Calculated properties

[PET-MAD-S 1.6 (machine-learned potential)] TaSn2 (space group P6222, No. 180): volume of the unit cell = 184.8 Å³, number of formula units Z = 3
[PBEsol] ZnW2Cu12 (space group C2/m, No. 12): conventional cell volume = 367.9 Å³, number of formula units Z = 2, volume per atom = 12.26 Å³
[r2SCAN+D4] Li2LuCu2Te4 (space group R-3m, No. 166): unit cell volume (hexagonal axes, 27 atoms) = 643.1 Å³, volume per atom = 23.82 Å³
[PBE] FeCoSi (space group P-3m1, No. 164): cell volume (12 atoms) = 131.8 Å³, volume per atom = 10.98 Å³
[PBE0] LiTl11Pa4F32 (space group Pm, No. 6): unit cell volume (48 atoms) = 942.7 Å³, volume per atom = 19.64 Å³
[HSE06] La3LuAl4O12 (space group Im-3m, No. 229): volume of the conventional unit cell (40 atoms) = 420.7 Å³, volume per atom = 10.52 Å³
[r2SCAN] LaY2SnC (space group P4/mmm, No. 123): unit cell volume (Z = 1) = 126.1 Å³
[r2SCAN] LaPtAuSi2 (space group I4mm): conventional cell volume = 193.5 Å³, number of atoms in the cell = 10, volume per atom = 19.35 Å³
[HSE06] Cs2PdHgBr6 (space group I4/mmm, No. 139): unit cell volume = 733.9 Å³, number of atoms in the cell = 20
[PET-MAD-S 1.6 (machine-learned potential)] CdZn3Se2Te2 (space group Pm): volume of the unit cell = 216.7 Å³, number of atoms in the cell = 8, volume per atom = 27.08 Å³
[MACE-MPA-0 (machine-learned potential)] LaB2C (space group R-3m, No. 166): cell volume (hexagonal axes, 36 atoms) = 460.9 Å³
[r2SCAN+U] tetragonal potassium trifluorochromate(II): volume of the conventional unit cell = 293.4 Å³, number of formula units Z = 4